DFT results

Y6BiAs3Se2 [C2/m, No. 12]
functional: r²SCAN+rVV10
elastic stiffness constant C44: 80.8 GPa
elastic stiffness constant C55: 44.4 GPa
elastic stiffness constant C66: 39.4 GPa
elastic stiffness constant C15: 20.1 GPa
elastic stiffness constant C25: -10.0 GPa
elastic stiffness constant C35: -7.8 GPa

Ta [R-3m, No. 166]
functional: PBEsol
near-Fermi-level density of states (DOS, window half-width ≈ 0.2 eV): 1.317 states/eV per atom
Fermi velocity averaged over the Fermi surface: 3.968 10⁵ m/s

BaSrAlNbO6 [F-43m, No. 216]
functional: HSE06
calculated band-gap energy: 4.49 eV

YIn2AlSe6 [C2/c]
functional: r²SCAN+rVV10
m_e* (DOS): 0.71 m₀
CB effective density of states at 300 K: 1.5e+19 per cm³
energy offset of the second conduction band from the first: 0.30 eV
m_h*: 0.78 m₀
m_h* (DOS): 0.92 m₀
N_v at 300 K: 2.2e+19 per cm³

Sr2P2S6 [P21/c], electrons
functional: HSE06 + SOC
thermoelectric power (TEP) at 600 K with doping of 1e+18 per cubic centimetre: -693 μV K⁻¹
thermoelectric power (TEP) at 600 K with doping of 1e+19 per cubic centimetre: -495 μV K⁻¹
thermoelectric power (TEP) at 600 K with doping of 1e+20 per cubic centimetre: -300 μV K⁻¹
thermoelectric power (TEP) at 600 K with doping of 1e+21 per cubic centimetre: -127 μV K⁻¹

LiAg2US4 [P2/m, No. 10]
functional: r²SCAN
E_form: -1.02 eV atom⁻¹

Na4BeP2 [R-3m]
functional: r²SCAN
occupation n_3p per P atom: 4.5
barycentre of the filled part of the P 3p band referenced to the valence band edge E_v: -1.35 eV

Ca2TiRh5B2 [P4/mbm, No. 127]
functional: r²SCAN
E_form: -0.67 eV atom⁻¹

rock-salt ScS
functional: r²SCAN
interband part of Im ε(ω) at a photon energy of 3 eV: 0.49
interband part of Im ε(ω) at a photon energy of 5 eV: 4.5

V12AuSi3 [Pmmm]
functional: r²SCAN
intraband plasma frequency: 1.81 eV
Fermi velocity v_F (rms): 1.17 ×10⁵ m/s
ρ_0 × λ: 20.0 ×10⁻¹⁶ Ω m²
plasma frequency along the direction where it is lowest: 1.79 eV
Drude plasma energy (maximum over directions): 1.84 eV
ρ_0λ along the best axis: 18.5 ×10⁻¹⁶ Ω m²

Tl3Sm2ErSe6 [C2/m]
functional: r²SCAN+rVV10 shifted to the HSE06 gap
long-wavelength refractive index: 2.74
electronic dielectric constant: 7.53
refractive index at 589 nm: 3.01
optical birefringence (λ → ∞): 0.074
optical birefringence at 589 nm: 0.096
direct optical absorption onset E_onset at 1 μm⁻¹: 2.74 eV

sigma-Ta2Al
functional: PBE
cell length a: 9.944 Å
c-axis lattice parameter: 5.216 Å
lab value: a = 9.828, c = 5.232 Å (Nb2Al type)